{"formula": "monoclinic CsCuTe3", "sg": "C2/c", "case": "(010) surface", "xc": "r2SCAN", "surface semilocal EA [eV]": 3.35, "surface IE (semilocal DFT) [eV]": 3.86}
{"formula": "monoclinic Cs6As2Se7", "sg": "P21", "case": "(001) surface", "xc": "r²SCAN+rVV10", "remark": "from the mean of two faces 0.6 eV apart; about 0.6 eV more on a face of like energy", "surface semilocal EA [eV]": 2.09, "surface IE (semilocal DFT) [eV]": 3.41}
{"formula": "monoclinic Cd2AsCl2", "sg": "P21/c", "case": "(11-1) surface", "xc": "r²SCAN+rVV10", "remark": "about 0.6 eV less on a face of like energy", "surface semilocal EA [eV]": 4.15, "surface IE (semilocal DFT) [eV]": 5.58}
{"formula": "orthorhombic Nb2Pd3Se8", "sg": "Pbam", "case": "(110) surface", "xc": "r²SCAN+rVV10", "surface semilocal EA [eV]": 4.77, "surface IE (semilocal DFT) [eV]": 5.39}